Na2BaSnBr6 (R3)
functional: DFT (r2SCAN)
volume of the conventional unit cell (hexagonal axes, 30 atoms): 1032 Å³

W3Se10 (C2)
functional: r2SCAN+rVV10
cell volume: 1943 Å³
number of formula units Z: 6
volume per atom: 24.91 Å³

Zr2PdAu3Al2 (P3m1)
functional: HSEsol
unit cell volume (8 atoms): 141.1 Å³

Hf3NiN (Cmcm)
functional: DFT (r2SCAN)
cell volume (Z = 4): 309.4 Å³

Cu2Sc3GaO8 (R-3m)
functional: DFT (PBE)
unit-cell volume (hexagonal axes): 496.2 Å³
number of atoms in the cell: 42

Pb5HgS6 (P-6m2)
functional: DFT (PBEsol)
volume of the conventional unit cell: 361.6 Å³
number of atoms in the cell: 12
volume per atom: 30.13 Å³

chalcopyrite CdGeP2 (I-42d)
functional: hybrid DFT (HSE06)
unit-cell volume: 359.8 Å³
number of formula units Z: 4
volume per atom: 22.49 Å³

Rb2CaMgBr6 (Fm-3m)
functional: r2SCAN+rVV10
unit cell volume (Z = 4): 1297 Å³

CsMgZn3As3 (Pmm2)
functional: DFT (r2SCAN)
unit cell volume: 192.6 Å³
number of atoms in the cell: 8
volume per atom: 24.07 Å³

Ba2CaMoO6 (Fm-3m)
functional: PET-OMat-S (machine-learned potential)
unit-cell volume: 609.1 Å³
number of formula units Z: 4

LaRhCuP2 (I-4m2)
functional: DFT (r2SCAN)
conventional cell volume (10 atoms): 166.2 Å³

KAg2IrBr8 (P-1)
functional: r2SCAN+rVV10
unit cell volume: 333.4 Å³
number of atoms in the cell: 12